Simulation summary

Task: estimate the r2SCAN+rVV10 result for C9H12BrN3O4S [P-1].
Answer: unit cell volume (Z = 2) 587.4 Å³

Q: What does LDA give for NbBiI [P3m1]?
A: The unit cell volume (Z = 1) is 80.28 Å³.

Q: What does MACE-MPA-0 (machine-learned potential) give for K3RbGe2As4 [Cm]?
A: The unit cell volume is 642.2 Å³ and the number of formula units Z is 2.

Task: estimate the r2SCAN0 result for Sr23Ca8CrO32 [P4/mmm].
Answer: unit cell volume 1023 Å³, number of formula units Z 1 and volume per atom 15.99 Å³

Task: estimate the PBEsol result for Rb2TiCl6 [P-3m1].
Answer: unit cell volume 239.7 Å³, number of formula units Z 1 and volume per atom 26.63 Å³

Q: What does PET-MAD-S 1.6 (machine-learned potential) give for ZrTiMo2Si2 [Pmn21]?
A: The unit cell volume (12 atoms) is 192.8 Å³.

Q: What does r2SCAN+D3(BJ)-ATM give for Ga4BNP4 [Cm]?
A: The unit cell volume (Z = 2) is 325.6 Å³.

Task: estimate the r2SCAN+rVV10 result for K2NiP [P-6m2].
Answer: unit cell volume 110.8 Å³ and number of atoms in the cell 4

Q: What does r2SCAN+rVV10 give for K2Ge2TeO8 [C2/m]?
A: The unit cell volume is 360.4 Å³, the number of atoms in the cell is 26 and the volume per atom is 13.86 Å³.

Task: estimate the MACE-MPA-0 (machine-learned potential) result for SnAl2GeO6 [R3].
Answer: unit cell volume (hexagonal axes) 319.2 Å³ and number of formula units Z 3

Q: What does TM give for VMnCoGe [P4mm]?
A: The unit cell volume is 46.63 Å³ and the number of atoms in the cell is 4.

Task: estimate the HSE06 result for RbCu3O2 [C2/m].
Answer: unit cell volume (Z = 8) 988.3 Å³

Task: estimate the HSE06 result for FrAg2CuS2 [C2/m].
Answer: unit cell volume (Z = 2) 395.7 Å³

Task: estimate the PBE result for LaMnFeGe2 [I-4m2] (remark: doubtful).
Answer: unit cell volume 180.9 Å³ and number of atoms in the cell 10

Q: What does PET-OMat-S (machine-learned potential) give for rutile-type SiO2?
A: The unit cell volume is 48.28 Å³, the number of formula units Z is 2 and the volume per atom is 8.047 Å³.

Task: estimate the r2SCAN result for Y5ScIn3 [P-62m].
Answer: unit cell volume (Z = 2) 497.2 Å³ and volume per atom 27.62 Å³